DFT results

DFT (PBEsol) gives CaCo3CuB (space group P6/mmm) a cell volume V (12 atoms) of 146.8 Å³.
r2SCAN meta-GGA predicts that MgN$_{2}$O$_{3}$Ta$_{2}$ (space group C2/m) has a cell volume V of 191.0 Å³ and a number of atoms in the cell of 16.